Calculated properties

C26H24N6O4 (#2) | r2SCAN+rVV10 shifted to the HSE06 gap | calculated absorption threshold measured from the band-gap energy 0.08 eV | energy at which direct absorption first reaches 10 per micrometre 3.38 eV | direct contribution to the absorption coefficient at 589 nm 0.00 per μm | ideal PCE at 0.5 μm absorber thickness (direct transitions only) 3.4 %
PdK2BrCl3 (#38) | r2SCAN + spin-orbit coupling | valence-band spin splitting Δv 0.00 meV | conduction-electron spin splitting 0.00 meV
TiKBr4 (#2) | r2SCAN+U+rVV10 | E(VB) − E(VB−1) in the spin channel of the valence-band maximum 0.00 eV
AuPtSr3 (#65) | r²SCAN | average Bader charge of Sr 1.26 e | average Bader charge of Pt -2.07 e | average Bader charge of Au -1.71 e
CoCd2Br6 (#162) | r2SCAN+U+rVV10 | Cd 4d orbital occupancy per atom 10 | normalized first moment of the occupied Cd 4d projected density of states about the VBM -7.04 eV | Co 3d orbital occupancy per atom 7.3 | normalized first moment of the occupied Co 3d projected density of states about the VBM -3.20 eV | Br 4p orbital occupancy per atom 5.6 | normalized first moment of the occupied Br 4p projected density of states about the VBM -1.56 eV
diamond-cubic germanium, diffusion of interstitial vanadium, +2 charge state, unpaired electrons: 3 | RPA+ on HSE06's orbitals (remark: The program warned of gap_may_close) | 3D migration barrier 1.04 eV
Zr–La–Al–Nb–O glass (13.4 at.% Zr, 11.3 at.% La, 9.1 at.% Al, 2.5 at.% Nb and 63.7 at.% O) | r2SCAN+rVV10 (remark: a learned potential made the glass) | mass density ρm 5.26 g/cc
Pt2RhMg3Y3 (#189) | r²SCAN | real permittivity ε′ at 633 nm -6.1 | imaginary part of the dielectric constant at a wavelength of 633 nm 13
Ba2Ga2TaNbO10 (P-1), +2.4% biaxial strain in the (001) plane | PBEsol | lowest zone-centre optic mode frequency (negative when imaginary) 62.93 cm⁻¹ | average high-frequency dielectric constant 4.504 | long-wavelength refractive index n∞ averaged over polarisation directions 2.122
FeBiBa2S5 (#62) | PBE0 | formation energy from the elements -1.41 eV/atom
GaMn4Ta (#216) | HSE06 | density of states within about 0.4 eV of the Fermi energy 0.673 states/eV per atom | spin polarization near the Fermi level -24.13 % | max. atomic spin moment ms 2.824 μB
NiFe2B (#62), j: 0.4, double counting: fixed, bands: pbesol, kelvin: 600 | PBEsol+DMFT at 600 K with J = 0.4 eV and a fixed double counting | relative DMFT spectral weight of the magnetic ions at the poorer gap edge (taken as 0 for no gap or a gap set by a wide band) 0.00 %
Bi2Sn2O7(110) [Fd-3m] covered by W(110) [Im-3m] | r2SCAN+rVV10 (remark: this method failed a lab check: work of separation) | work of interfacial separation 2.17 J m-2
Au2ZnF8 (#12) | r2SCAN+rVV10 shifted to the HSE06 gap | energy at which direct absorption first reaches 1 per micrometre 3.84 eV | calculated absorption threshold measured from the band-gap energy 0.30 eV | energy at which direct absorption first reaches 10 per micrometre 5.52 eV | direct contribution to the absorption coefficient at 589 nm 0.00 per μm | ideal PCE at 0.5 μm absorber thickness (direct transitions only) 0.3 %
Sr2PtO4 (Pbca) | evGW0 | calculated bandgap energy 2.33 eV
RbCs2AsTe3 (#15), (20-1) slab | r2SCAN+rVV10 | surface energy 0.26 J m-2
KCa2(HPO4)(H2PO4)3·2H2O (#1) | r²SCAN | maximum polar LO phonon wavenumber 3624 cm⁻¹
IrTiSr (#129) | r²SCAN | average interband contribution to Im(ε) in the 800–2500 nm range 18
Ni4Cu3YO12 (#204) | r2SCAN+U | O 2p orbital occupancy per atom 5.0 | centre of gravity of the occupied O 2p states with respect to the Fermi energy -3.56 eV
Ta2BiO6F (#74), p-type transport | HSE06 + spin-orbit coupling | thermoelectric power at 900 K and a carrier density of 1e+18 cm⁻³ 856 μV K⁻¹ | thermoelectric power at 900 K and a carrier density of 1e+19 cm⁻³ 657 μV K⁻¹ | thermoelectric power at 900 K and a carrier density of 1e+20 cm⁻³ 459 μV K⁻¹ | thermoelectric power at 900 K and a carrier density of 1e+21 cm⁻³ 260 μV K⁻¹
LaCo2Sb2 (I4/mmm) | r²SCAN | magnetization M 0.00 μ_B/atom
chalcopyrite SnBeAs2, Al_Sn defect, in the growth that favours it most | r2SCAN with HSE06 band edges | formation energy E_f of the defect with charge 0 for a Fermi level at the top of the valence band 0.48 eV | formation energy E_f of the defect with charge -1 for a Fermi level at the top of the valence band 0.51 eV
IrVGe (#187) | r²SCAN | real permittivity ε′ at 633 nm 7.9 | imaginary part of the dielectric constant at a wavelength of 633 nm 24
FeCoNi2 (P-3m1), (11-20) surface, 6.2 Å film | PBEsol | density of states within about 0.2 eV of the Fermi energy 1.164 states/eV per atom | spin polarization near the Fermi level -71.24 % | max. atomic spin moment ms 2.955 μB
Ca2CrF8 (P-1) | r2SCAN+U | calculated bandgap energy 1.15 eV
Pt7PdZr (#42) | LDA (remark: doubtful: it includes the strain energy of another functional's geometry) | formation energy referenced to the I4/mmm phases of ZrPt8 and ZrPd8 -10.13 meV/atom
InZn4Cu15 (#123) | r²SCAN | interband imaginary permittivity ε″ at 0.5 eV 49 | interband imaginary permittivity ε″ at 0.75 eV 17 | interband imaginary permittivity ε″ at 1 eV 7.0 | interband imaginary permittivity ε″ at 1.25 eV 3.7 | interband imaginary permittivity ε″ at 1.5 eV 2.4 | interband imaginary permittivity ε″ at 2 eV 3.0
Al2ZnAg2Cu2Mn (#99), 1 + 1 superlattice | PBEsol+DMFT | largest lasting magnetic moment of any d shell in the paramagnetic regime 3.350 μB | largest instantaneous d-shell magnetic moment 3.515 μB
La3In2 (Immm), -3.6% biaxial strain in the (010) plane | PBEsol (remark: without LO-TO splitting) | ω_max(Γ) 161 cm⁻¹
YbPo (#225) | r2SCAN+rVV10 | solar absorptivity of the opaque material 74 % | luminous transmittance T_lum for a 10 nm thin film 73 % | average interband contribution to Im(ε) in the 800–2500 nm range 6.2
Pu3Tl5O12 (#189) | HSE06 | calculated bandgap Eg for a single spin orientation 3.10 eV
SrB12H12 (strontium dodecahydro-closo-dodecaborate) (#159), (11-20) slab, terminated by H (out of BH2), with H (out of BH), H, B (out of BH), H, B, B, BH (out of BH2) and BH beneath, from the bulk band edges | HSE06 | surface ionization potential 8.57 eV